We ran DFT-r2SCAN on Ba2RhPdGa6 [No. 166] and found that its ε″ (interband, 3 eV) is 13 and its ε″ (interband, 5 eV) is 5.9.
We ran r2SCAN+rVV10 with HSE06 band edges on tetragonal MnPd (001) deposited on orthorhombic perovskite BaTiO3 (100) (remark: this method failed a lab check: a barrier's change between two metals on one substrate) and found that its E_c − E_F at the interface is 0.382 eV and its E_F − E_v at the interface is 3.13 eV.